Within DFT-r2SCAN, HfSc3Te4 in P-3m1, no. 164 is found to have a conventional cell volume (Z = 1) of 200.0 Å³.
Within DFT-r2SCAN, CCd4Cl4 in I4/mmm, no. 139 is found to have a conventional cell volume of 349.7 Å³ and a number of formula units Z of 2.
F6GePt in Fm-3m, no. 225 was studied in DFT-r2SCAN, where its conventional cell volume equals 513.3 Å³ and its number of atoms in the cell equals 32.
Within DFT-PBEsol, HfO9Sr3Ta2 in P-3m1, no. 164 is found to have a conventional cell volume (Z = 1) of 198.6 Å³.